Calculated properties

Q: What does DFT (r2SCAN) give for Pd<sub>3</sub>Cu<sub>2</sub>As (Cmmm, orthorhombic)?
A: The σ<sub>abs</sub>/V for a small spherical nanoparticle in water at λ = 400–700 nm is 18 μm²/μm³ and the σ<sub>abs</sub>/V for a small spherical nanoparticle in water at λ = 700–1350 nm is 4.6 μm²/μm³.

Q: What does DFT (r2SCAN) give for YSc<sub>2</sub>MgPt<sub>2</sub> (P-3m1, trigonal)?
A: The σ<sub>abs</sub>/V for a small spherical nanoparticle in water at λ = 400–700 nm is 23 μm²/μm³ and the σ<sub>abs</sub>/V for a small spherical nanoparticle in water at λ = 700–1350 nm is 5.8 μm²/μm³.